DFT results

α-YC2 by r²SCAN → unit cell volume (Z = 2) 83.52 Å³
CuMn2SbSe4 in Cm by MACE-MPA-0+D3(BJ) (machine-learned potential) → volume of the conventional unit cell 373.9 Å³, number of atoms in the cell 16
BaRh3Ge2 in No. 191 by r2SCAN+SOC → unit cell volume 109.8 Å³, number of atoms in the cell 6, volume per atom 18.30 Å³
B2 AlCo in No. 221 by SCAN → cell volume V 22.24 Å³, number of formula units Z 1
NaLiMn3Te4 in No. 8 by PET-OMat-S (machine-learned potential) → unit cell volume (18 atoms) 540.0 Å³
SrYb3F8 in No. 221 by HSE → unit-cell volume 182.2 Å³, number of atoms in the cell 12
BaIrRhO6 in No. 149 by MACE-MPA-0 (machine-learned potential) → volume of the conventional unit cell (Z = 1) 141.8 Å³
SnBrF3 in P4/mbm by r2SCAN+rVV10 → unit cell volume 408.8 Å³, number of atoms in the cell 20, volume per atom 20.44 Å³
C2H6Zn in P21/c by rVV10 → volume of the unit cell 174.2 Å³, number of formula units Z 2
CoP in Pnma by rev-vdW-DF2 → conventional cell volume 91.12 Å³, number of atoms in the cell 8
MoCoSi in No. 62 by r2SCAN+rVV10 → unit cell volume 147.6 Å³, number of formula units Z 4
ZrCuIn5 in No. 123 by r²SCAN → unit cell volume (Z = 1) 152.5 Å³
Pt5Pd in No. 65 by PET-MAD-S 1.6 (machine-learned potential) → cell volume V (Z = 2) 183.9 Å³
SrPb2Te3 in No. 164 by GGA-PBEsol → cell volume V 207.2 Å³, number of formula units Z 1, volume per atom 34.53 Å³
phenacite-type Ge3N4 by GGA-PBEsol → unit cell volume 173.5 Å³, number of atoms in the cell 14
Pb3Zn3Se5Te in No. 156 by B3PW91 → unit cell volume 378.5 Å³, number of formula units Z 1